crystal, symmetry, system, method, remark, result
Ag4Mg5Zn2, P-1, -, r2SCAN, -, silver 4d density of states at the Fermi energy per eV per silver atom 0.027; zinc 3d density of states at the Fermi energy per eV per zinc atom 0.004
O6Si2Zr, C2/c, "F(O), 8f position, fractional coordinates 0.14, 0.26, 0.21, synthesis conditions most favouring the defect", r2SCAN with HSE06 band edges, further charges may be stable, ΔEf(q = +1) with the Fermi energy at the VBM -3.65 eV; ΔEf(q = 0) with the Fermi energy at the VBM 0.97 eV; ΔEf(q = -1) with the Fermi energy at the VBM 7.32 eV
BaGa3Pt, I4mm, -, r2SCAN, -, calculated band gap including spin-orbit coupling 0.00 eV
Hf2Mg3N6Ti, C2/m, conduction-band electrons, HSE06 + SOC, -, thermopower at 900 K for a doping level of 1e+18 cm⁻³ -658 μV K⁻¹; thermopower at 900 K for a doping level of 1e+19 cm⁻³ -460 μV K⁻¹; thermopower at 900 K for a doping level of 1e+20 cm⁻³ -266 μV K⁻¹; thermopower at 900 K for a doping level of 1e+21 cm⁻³ -99 μV K⁻¹
cinnabar (HgS), P3_221, "Hg 4f core-level photoemission, reference: mercury, in space group 166", r2SCAN, -, VBM-referenced binding energy (BE) 99.62 eV; core-electron binding energy shift (ΔCEBE) -0.28 eV; ΔBE (initial-state contribution) -0.98 eV; final-state contribution to the CLS 0.70 eV
Fe3Ga2, R-3m, "Hg(Ga), substitution level 1/14", TM, doubtful: it includes the strain energy of another functional's geometry, energy of substitution 1.74 eV
Au4Ge3La2Sb, P-4m2, -, r2SCAN, -, unscreened Drude plasma energy 3.42 eV; unscreened plasma energy (minimum over polarisation directions) 2.71 eV; position of the lowest plasmon resonance 12.52 eV; plasmonic quality factor −ε1/ε2 at 633 nm 0.01; solar absorptivity of the opaque material 42 %; luminous transmittance of a 10 nm thick film 21 %
Rb3KLi2Bi2, P3m1, -, r2SCAN+rVV10, -, E(VB) − E(VB−1) 0.00 eV
LaPdAl6, P4/mmm, -, r2SCAN, -, position of the reflectivity dip 500 nm; R at the reflectance dip 56 %
DyNiSi, Pnma, -, r2SCAN, -, shear modulus μ 66 GPa; elastic modulus (E) 167 GPa
Ge2LaMg5, Immm, -, r2SCAN, -, mean atomic volume 22.7 Å³/atom
6H-SiC(000-1) covered by RuGa, -, -, r2SCAN, -, interfacial energy σ 1.52 J m⁻²
AlBi2Hf6, P-62m, -, r2SCAN, -, DOS at EF with SOC 0.18 per eV per atom
BaAg2GeF8, P2/m, -, r2SCAN, without LO-TO splitting, maximum zone-center phonon frequency (no LO-TO splitting) 608 1/cm
RbAuTe, P63/mmc, -, r2SCAN+rVV10, -, K0 34 GPa
Ag9Ga2Sn, P4/mmm, "neutral Ag vacancy (site 4 of 4), 24-atom cell, from the pure elements", OFR2, doubtful: it includes the strain energy of another functional's geometry, ΔEf 0.55 eV
As8Pr3Th5, R-3m, Si(i), r2SCAN+rVV10, sensitive to the k-mesh, binding energy of a single interstitial Si atom -3.20 eV
Cd3Rh on amorphous Al2O3, -, -, r2SCAN with HSE06 band edges, a learned potential made the glass; doubtful, p-type Schottky barrier 4.56 eV
Au4In2La, I4/mmm, -, r2SCAN, -, imaginary dielectric function ε2 (interband only) at 0.5 eV 58; imaginary dielectric function ε2 (interband only) at 0.75 eV 53; imaginary dielectric function ε2 (interband only) at 1 eV 37; imaginary dielectric function ε2 (interband only) at 1.25 eV 41; imaginary dielectric function ε2 (interband only) at 1.5 eV 36; imaginary dielectric function ε2 (interband only) at 2 eV 27
monolayer GaTe on Tl(0001), -, -, r2SCAN+rVV10, -, unrelaxed work of separation W_sep 0.387 J m⁻²; interlayer distance 3.30 Å; contact work function 3.57 eV
BaF2(111) (Fm-3m) covered by GeSe(100) (Pnma), -, -, r2SCAN+rVV10, -, interfacial work of separation 0.34 J m⁻²; closest atomic contact across the interface 2.61 Å; potential step due to the interface dipole 0.45 eV
La3Sn7, Cmmm, -, r2SCAN, -, plasma frequency ωp 3.5 eV; r.m.s. band velocity at the Fermi level 0.55 ×10⁶ m/s; electron–phonon coupling-weighted log-average phonon energy ħω_log 3.7 meV; ħω̄_2 7.7 meV; λ⟨ω²⟩ 57 meV²; λ-weighted median phonon energy 4.3 meV
As4BiGa3In2, I-4m2, -, PET-MAD-S 1.6 (machine-learned potential), without LO-TO splitting, maximum zone-center phonon frequency (no LO-TO splitting) 257 1/cm
La4O7Pd, C2/m, "(0 1 0) slab, La4O7Pd-terminated, with La4O7Pd beneath, from the bulk band edges", HSE06, -, CBM depth below vacuum 2.66 eV